First-principles data

We ran HSE06 + spin-orbit coupling on negative charge carriers (e⁻) in BiPdSbO6 (#149) and found that its (S²σ/τ)_max at T = 300 K subject to abs(S) ≥ 100 μV/K is 2.8 ×10¹⁰ W/(m K² s), its (S²σ/τ)_max at T = 600 K subject to abs(S) ≥ 100 μV/K is 7.7 ×10¹⁰ W/(m K² s) and its (S²σ/τ)_max at T = 900 K subject to abs(S) ≥ 100 μV/K is 20 ×10¹⁰ W/(m K² s).
When G-phase Hf6Co7Al16 is calculated with r2SCAN meta-GGA, the formation energy is -0.54 eV/atom.
When SrGeTeO6 (11-22) [P312]/Ag5SbS4 (110) [Cmc2_1] is calculated with r2SCAN+rVV10, the work of separation per unit area is 0.70 J/m², the minimum atom–atom distance between film and substrate is 2.16 angstrom and the interface dipole (ID) is -0.18 eV.
We ran r2SCAN meta-GGA on Tb3Ni7B2 (#194) and found that its unscreened Drude plasma energy is 2.61 eV, its minimum Drude plasma frequency over polarization directions is 2.55 eV, its lowest plasmon frequency is 15.34 eV, its Q_LSP (−ε′/ε″) at 633 nm is 0.20, its solar energy absorption of an opaque layer is 40 % and its luminous transmittance of a 10 nm thick film is 23 %.
When the (0 1 0) BaAs2 surface (#7) (outermost layer half a plane of Ba, subsurface As, from the bulk band edges) is calculated with HSE06 hybrid DFT, the E_vac − E_CBM is 2.21 eV.
When CsYHgSe3 (#63) is calculated with r2SCAN+rVV10 and r2SCAN, the electron Fröhlich parameter α_e is 1.36, the polaron binding energy E_pol (electron) is 28 meV, the conduction-band polaron mass is 0.34 mₑ, the Fröhlich α (holes) is 2.22, the polaron binding energy E_p (holes) is 45 meV and the effective mass of the hole polaron is 1.0 mₑ.
When the (2 0 1) AgHg6InSi4O4F24 surface (#5) is calculated with r2SCAN meta-GGA, the specific surface energy is 0.34 J/m².
When Ca3Al3NbSi2O14 (#150) is calculated with r2SCAN meta-GGA, the Ca-projected ⟨ω_ph⟩ is 193 cm-1, the Al-projected ⟨ω_ph⟩ is 457 cm-1, the Nb-projected ⟨ω_ph⟩ is 255 cm-1, the Si-projected ⟨ω_ph⟩ is 593 cm-1 and the O-projected ⟨ω_ph⟩ is 486 cm-1.
We ran r2SCAN+U on In2TiO3 (#62) and found that its zz component of the Ti electric-field-gradient tensor in its principal axis system is 3.54 ×10²¹ V/m², its EFG asymmetry parameter η at the Ti site is 0.30, its Ti quadrupolar coupling constant C_Q (absolute value) is 21.1 MHz and its highest Ti NQR frequency is 4.49 MHz.
When LaNiZnSi (#160) is calculated with PET-OMat-S (machine-learned potential), the lowest zone-center optical phonon frequency (negative if imaginary) is 106.3 cm-1.
We ran r2SCAN meta-GGA on the dilute limit of S doping in HfNi4P2 (#136) (remark: it replaces P; with a chemical potential of -1.81 eV for the replaced atom) and found that its enthalpy of dissolution of the solute from its elemental form is -0.89 eV.
When CoGe(BO3)2 (R-3) is calculated with HSE06 hybrid DFT, the maximum magnitude of the atomic-sphere moment μ(Co) is 2.67 μ_B.
When FeRh4AgGa2 (#123) is calculated with PBEsol+DMFT, the theoretical band gap E_g is 0.00 eV.
When Rb7ZrP4 (Pmn21) is calculated with r2SCAN+rVV10, the average Bader volume of Rb is 30.1 Å3, the average Bader volume of Zr is 16.8 Å3 and the average Bader volume of P is 46.4 Å3.
When CaLaZn3 (#63) is calculated with r2SCAN meta-GGA, the ρ × λ (worst axis) is 34.7 ×10⁻¹⁶ Ω m².
When Fe4Pt2Au3 (#44) is calculated with EAM (force field), the G_H is 53.88 GPa, the Young's modulus (Voigt–Reuss–Hill average) is 147.6 GPa, the Hill-averaged Poisson ratio is 0.370, the polycrystalline P-wave velocity is 4.018 km/s, the transverse elastic wave velocity in the polycrystal is 1.826 km/s and the Debye temperature from elastic wave velocities is 255.8 K.
When amorphous Zr62Si26Ti12 is calculated with r2SCAN meta-GGA (remark: a learned potential made the glass), the ρ is 5.783 g cm⁻³ and the per-atom formation energy is -0.404 eV/atom.
When a substitutional Ba impurity at the In site in a-In–Ga–Zn–O (14.3 at.% In, 14.3 at.% Ga, 14.3 at.% Zn and 57.1 at.% O) (average over sites) is calculated with HSE06 hybrid DFT (remark: this method failed its lab check; a learned potential made the glass), the E(-/0) - E_VBM is 1.06 eV and the E_CBM - E(-/0) is 1.63 eV.
We ran r2SCAN meta-GGA on ternary skutterudite Ge3Ir2S3 and found that its n-type DOS effective mass is 4.3 mₑ, its N_c at 300 K is 2.2e+20 cm^-3, its gap to the next-higher conduction band is 0.00 eV, its m_h* is 0.22 mₑ, its DOS effective mass m*_DOS (holes) is 0.21 mₑ and its valence-band effective DOS at 300 K is 2.4e+18 cm^-3.
We ran N12-SX on the (100) surface of Ba2InO3Br (P4/nmm) (8.5 Å film) and found that its theoretical band gap E_g is 2.57 eV.
When Sr6(BP4O16)(PO4) (#120) is calculated with r2SCAN shifted to the HSE06 gap, the static refractive index n(0) is 1.61, the high-frequency dielectric constant ε_∞ is 2.58, the real part of the complex refractive index at 589 nm is 1.62, the long-wavelength birefringence is 0.001, the refractive-index anisotropy at 589 nm is 0.001 and the Abbe value is 78.
We ran DFT (PBEsol) on Mn_Si in NiSi (#59) (1 in 16) and found that its substitution energy E_sub is 1.14 eV.
We ran r2SCAN+rVV10 on the (11-23) surface of Cs2NaMo3O9F3 (R3) and found that its specific surface energy is 0.52 J/m².
When Pm-3m KHgF3(100) on I4/mmm SnF4(001) is calculated with r2SCAN+rVV10, the work of separation per unit area is 0.218 J/m², the minimum atom–atom distance between film and substrate is 2.68 angstrom and the interface dipole (ID) is -0.669 eV.